formula, symmetry, method, result
Cu1 Mn1 Zn6, P4/mmm, r2SCAN meta-GGA, manganese site moment 3.58 Bohr magnetons
SrNiPu2N4, Cmcm, r2SCAN meta-GGA, nickel site moment -0.97 Bohr magnetons; plutonium site moment 3.45 Bohr magnetons
Sr2NpMoO6, P21/c, r²SCAN+U, neptunium site moment 1.99 Bohr magnetons; molybdenum site moment 1.67 Bohr magnetons
Fe1 Mn3 Nb8 O24, P2, r²SCAN+U, iron site moment -3.49 Bohr magnetons
C14H24Cu2O22, P-1, r²SCAN+rVV10, copper site moment 0.71 Bohr magnetons
Ca1 Fe2 Np1 O6, P1, r²SCAN+U, neptunium site moment 1.18 Bohr magnetons